DFT results

Formula & Space group & Functional & Optical absorption per unit volume of a small spherical particle in water between 400 and 700 nm [μm²/μm³] & Optical absorption per unit volume of a small spherical particle in water between 700 and 1350 nm [μm²/μm³] \\
\hline
Mn3Pd4Al intermetallic & I4/mmm & r²SCAN & 14 & 4.7 \\
Sc6RhIr5 & Cmmm & r²SCAN & 23 & 3.8 \\
Y2MgAu3 intermetallic & P-3m1 & r²SCAN & 31 & 4.5 \\
nickel tin germanide NiSnGe & F-43m & r²SCAN & 13 & 5.0 \\
SrCdInGa2 intermetallic & I-4m2 & r²SCAN & 12 & 6.0 \\
NiIrO4 & I41md & r2SCAN+U & 33 & 10 \\
gold tin antimonide Au6Sn2Sb & C2/m & r²SCAN & 12 & 2.7 \\
Cu3Ag intermetallic & Cmmm & r²SCAN & 31 & 0.75 \\